- HfPdGa2 [Pnma, no. 62]: r2SCAN meta-GGA unscreened free-carrier plasma energy ħω_p 1.56 eV, lowest of the three principal unscreened plasma energies 1.28 eV, energy of the lowest plasmon mode 15.25 eV, solar absorptance αs (opaque) 45 %, T_lum (film thickness 10 nm) 15 %, width of the hyperbolic region 0.00 eV
- Ir4InSb12 [Im-3, no. 204]: r2SCAN meta-GGA unscreened free-carrier plasma energy ħω_p 2.25 eV, energy of the lowest plasmon mode 16.33 eV, solar absorptance αs (opaque) 52 %, T_lum (film thickness 10 nm) 14 %, mean ε2 over 800–2500 nm (interband only, no Drude term) 8.5